According to r2SCAN, Ga<sub>3</sub>Rh<sub>4</sub>Tb<sub>2</sub> [Cmce] has a crystallographic density D<sub>x</sub> of 10.20 g/cm^3, an energy relative to competing phases of -14 meV atom⁻¹ and a DOS at E<sub>F</sub> of 0.32 per eV per atom.

According to r2SCAN, a (110)-oriented In<sub>2</sub>Ir<sub>2</sub>O<sub>7</sub> surface [Fd-3m] (slab: large) has an E<sub>ads</sub>(H) from r2SCAN of -1.78 eV, a r²SCAN adsorption energy of CH<sub>3</sub> of -0.35 eV and a r²SCAN adsorption energy difference ΔE_H − ΔE_CH<sub>3</sub> of -1.43 eV.

At the r2SCAN with spin–orbit coupling level, Ti2Cr3Mn [R-3m] shows an orbital moment per Ti atom (M ∥ c) of -0.003 Bohr magnetons and an orbital contribution to the Ti magnetic moment with spins oriented along the a axis of -0.001 Bohr magnetons.

At the r2SCAN with HSE06 band edges level, TaIr<sub>3</sub>/ZnTe (001) (remark: this method failed its lab check) shows an E<sub>c</sub> − E<sub>F</sub> at the interface of 1.13 eV and an E<sub>F</sub> − E<sub>v</sub> at the interface of 0.83 eV.

At the r2SCAN with HSE06 band edges level, Sr on Ca's site in SrCaSn [Pnma] (in the growth that favours it most) shows an energy of defect formation with the Fermi level at the gap centre of 0.06 eV.

At the r2SCAN level, Dy4UC4 [C2/m] (remark: 4f moments left out; the magnetic order is undecided) shows a maximum atomic magnetic moment μ<sub>max</sub> of 0.10 Bohr magnetons, a saturation magnetization of 0.04 T and an absolute value of the spin polarization at E<sub>F</sub> of 30 %.

According to evGW0@r2SCAN, orpiment (arsenic trisulfide) (ε_[001] = -2.4%, uniaxial) has a calculated bandgap of 2.87 eV. As measured, unstrained As2S3 (monoclinic, P21/c) has a band gap of 2.5 eV.

At the r2SCAN+rVV10 level, C<sub>14</sub>H<sub>11</sub>GdN<sub>2</sub>O<sub>11</sub> [P-1] shows a 11 component of the elastic stiffness tensor in Voigt notation of 54.0 GPa, a 12 component of the elastic stiffness tensor in Voigt notation of 21.9 GPa, a 13 component of the elastic stiffness tensor in Voigt notation of 16.4 GPa, a 22 component of the elastic stiffness tensor in Voigt notation of 132 GPa, a 23 component of the elastic stiffness tensor in Voigt notation of 26.6 GPa and a 33 component of the elastic stiffness tensor in Voigt notation of 39.4 GPa.